PbAl2O4 (space group No. 182) / PBEsol / volume of the conventional unit cell 197.2 Å³ / number of formula units Z 2
RbHI2 (space group No. 12) / r2SCAN+rVV10 / cell volume (8 atoms) 282.5 Å³
Zr2Ga3 (space group No. 43) / r²SCAN / unit cell volume 718.0 Å³ / number of formula units Z 8
Ga4As3P (space group No. 215) / CHGNet 0.3.0 (machine-learned potential) / cell volume V 183.1 Å³ / number of formula units Z 1
Li2HgBr2I2 (space group No. 1) / HSE03+SOC / cell volume (7 atoms) 238.4 Å³
TaFe3 (space group No. 221) / PBEsol / volume of the unit cell (Z = 1) 47.70 Å³
Ta3Ni2 (space group No. 139) / EAM (force field) / conventional cell volume 150.7 Å³ / number of formula units Z 2 / volume per atom 15.07 Å³
Na4PtCrSe4 (space group No. 4) / PBE / unit cell volume 471.2 Å³ / number of atoms in the cell 20
tetragonal NbRu / MACE-MPA-0 (machine-learned potential) / unit cell volume 32.03 Å³ / number of formula units Z 1 / volume per atom 16.02 Å³
Cs2ZnCl2F2 (space group No. 62) / r2SCAN+rVV10 / conventional cell volume 756.6 Å³ / number of atoms in the cell 28 / volume per atom 27.02 Å³
Mg2Ni10As3P (space group No. 5) / HSE06 / conventional cell volume 412.6 Å³ / number of formula units Z 2
Ac5Pu2S12 (space group No. 12) / r2SCAN+rVV10 / cell volume 1119 Å³ / number of formula units Z 2